GaAuTe2 [P1]
functional: PET-MAD-S 1.6 (machine-learned potential)
conventional cell volume (8 atoms): 241.7 Å³
volume per atom: 30.21 Å³

Ge2Bi2Se2Te3 [Cm]
functional: SevenNet-0 (machine-learned potential)
volume of the conventional unit cell (18 atoms): 565.4 Å³

NaAs [P2_12_12_1]
functional: SevenNet-0 (machine-learned potential)
volume of the unit cell (16 atoms): 403.8 Å³

CoCl2 [Pa-3]
functional: r²SCAN+rVV10
conventional cell volume (Z = 4): 218.3 Å³

InBPAs [P3m1]
functional: PET-MAD-S 1.6 (machine-learned potential)
unit cell volume: 77.37 Å³
number of formula units Z: 1
volume per atom: 19.34 Å³

Zn9Pt4Y11 [Cmmm]
functional: r2SCAN meta-GGA
volume of the conventional unit cell (48 atoms): 1056 Å³
volume per atom: 22.01 Å³

CdMgTe2 [R3m]
functional: PET-OMAD-S (machine-learned potential)
unit cell volume (hexagonal axes): 405.3 Å³
number of formula units Z: 3
volume per atom: 33.78 Å³

Zn2SeS [P-4m2]
functional: DFT (PBEsol)
unit-cell volume: 82.85 Å³
number of formula units Z: 1
volume per atom: 20.71 Å³

CaIn2Si2 [P4mm]
functional: MACE-MPA-0 (machine-learned potential)
unit cell volume (5 atoms): 141.9 Å³

AlRh5Mn2B2 [P4/mbm]
functional: r2SCAN meta-GGA
volume of the unit cell (Z = 2): 248.4 Å³

NbSr2O4 [I4/mmm]
functional: r²SCAN+rVV10
conventional cell volume: 202.6 Å³
number of atoms in the cell: 14

AlGaIr2 [Fm-3m]
functional: r2SCAN meta-GGA
conventional cell volume: 217.9 Å³
number of formula units Z: 4

Al2Cu2Si [P-3m1]
functional: r2SCAN meta-GGA
cell volume: 72.20 Å³
number of formula units Z: 1

AlCoCr2 [F-43m]
functional: DFT (PBE)
remark: doubtful
unit-cell volume (16 atoms): 188.0 Å³

Nb2HfN [Cmc2_1]
functional: r2SCAN meta-GGA
cell volume (16 atoms): 249.5 Å³
volume per atom: 15.59 Å³

Ga4NP2As [P3m1]
functional: GFN1-xTB (tight binding)
cell volume V: 164.3 Å³
number of formula units Z: 1

Nb2CSi [Pmmn]
functional: PET-OMAD-S (machine-learned potential)
unit cell volume: 111.2 Å³
number of atoms in the cell: 8

MoSe2 [P2_1/m]
functional: PBE+D3(BJ)
cell volume V (Z = 4): 241.7 Å³

GeSn4S5 [R-3m]
functional: r²SCAN+SOC
unit cell volume (hexagonal axes): 704.5 Å³
number of formula units Z: 3
volume per atom: 23.48 Å³

tetragonal NiMo2B2
functional: r2SCAN meta-GGA
unit cell volume: 102.7 Å³
number of formula units Z: 2

Sn4P7N [R3]
functional: DFT (PBEsol)
unit cell volume (hexagonal axes, Z = 3): 705.6 Å³
volume per atom: 19.60 Å³

SnSi4GeC4 [Cm]
functional: N12
cell volume: 252.1 Å³
number of formula units Z: 2

ScNaF4 [Cc]
functional: r2SCAN meta-GGA
unit-cell volume (Z = 4): 289.7 Å³

Ga2Zn2Cu2Sc [C2/m]
functional: r2SCAN meta-GGA
unit cell volume: 211.3 Å³
number of atoms in the cell: 14
volume per atom: 15.09 Å³